compound; symmetry; functional; remark; result
BeSi7B55As7; P1; r2SCAN+rVV10; -; cell volume (Z = 1) 684.6 Å³
LiCuMgSiSe2S2; P-421m; r²SCAN; -; "cell volume (Z = 2) 339.2 Å³; volume per atom 21.20 Å³"
Ba3V2N4; Imma; r²SCAN; -; "cell volume 740.2 Å³; number of atoms in the cell 36"
Co2InSb; P21; r²SCAN; -; "cell volume 123.0 Å³; number of formula units Z 2"
CaLaAg2; Fm-3m; TPSS; -; cell volume (Z = 4) 418.5 Å³
SnReSSe3; Pm; r2SCAN+rVV10; -; "cell volume 137.2 Å³; number of formula units Z 1"
Hf5Ir2Pt9; C2/m; r²SCAN; -; "cell volume 522.2 Å³; number of atoms in the cell 32"
SrGe2; R-3m; r²SCAN; -; cell volume (hexagonal axes, 9 atoms) 239.2 Å³
NiMn; P-6m2; PW91; doubtful; cell volume (2 atoms) 21.47 Å³
perovskite manganese metastannate; Pnma; r2SCAN+U; -; "cell volume 229.8 Å³; number of formula units Z 4"
Si2GeSn; P-4m2; WC; -; "cell volume 98.19 Å³; number of formula units Z 1"
Mg2ZnSSe2; Imm2; LDA; -; "cell volume 281.0 Å³; number of atoms in the cell 12"
RbKBrI; P4/mmm; PET-OMat-S (machine-learned potential); -; "cell volume 181.2 Å³; number of formula units Z 1; volume per atom 45.30 Å³"
Ba2ZrRuO6; P4/mmm; PBEsol; -; "cell volume 135.9 Å³; number of formula units Z 1"
SnGe; Fmmm; MACE-MPA-0 (machine-learned potential); -; "cell volume 381.8 Å³; number of formula units Z 8"
Gd2Pt5Si2; P4/mmm; SevenNet-0 (machine-learned potential); -; "cell volume 158.3 Å³; number of atoms in the cell 9"
RbIn; Fd-3m; r²SCAN; -; "cell volume (16 atoms) 564.6 Å³; volume per atom 35.29 Å³"
GeScSb3Te7; P3m1; rev-vdW-DF2; -; cell volume (12 atoms) 373.4 Å³
Zr2As2S; P-3m1; PBEsol; -; "cell volume (5 atoms) 105.7 Å³; volume per atom 21.14 Å³"
Sc3Ti4N8; I4/mmm; r²SCAN; -; "cell volume 318.6 Å³; number of atoms in the cell 30; volume per atom 10.62 Å³"
LiLa2VO6; R-3; r²SCAN; -; "cell volume (hexagonal axes) 346.5 Å³; number of atoms in the cell 30"
Y2Nb3Si4; P21/c; r²SCAN; -; cell volume (Z = 2) 324.5 Å³
Mn4Zn5; I4/mmm; r²SCAN; -; "cell volume 253.6 Å³; number of formula units Z 2; volume per atom 14.09 Å³"
Ni6SbTe2; I-4m2; r2SCAN+rVV10; -; cell volume (Z = 2) 283.7 Å³
Ca3Nb2TiO9; P-3m1; HSE06; -; "cell volume (Z = 1) 183.3 Å³; volume per atom 12.22 Å³"
TiTa2N2; R-3m; r²SCAN; -; "cell volume (hexagonal axes) 177.0 Å³; number of formula units Z 3"
RhSn2; Fm-3m; vdW-DF2; -; cell volume (Z = 4) 294.8 Å³
paraelectric SbSI; Pnma; PET-MAD-S 1.6+D3(BJ) (machine-learned potential); -; cell volume (Z = 4) 359.9 Å³
Ti2WCu; P4/mmm; EAM (force field); doubtful: it relaxed to a cell whose proportions differ from the given one's by over 8%; "cell volume 63.37 Å³; number of atoms in the cell 4; volume per atom 15.84 Å³"
Na2MoO2S2; C2/c; PBEsol; -; "cell volume 555.5 Å³; number of atoms in the cell 28"
PSe; C2/m; r2SCAN+rVV10; -; "cell volume (8 atoms) 201.0 Å³; volume per atom 25.12 Å³"
Hg2PoTe; P2/m; r2SCAN+rVV10; -; cell volume (8 atoms) 274.6 Å³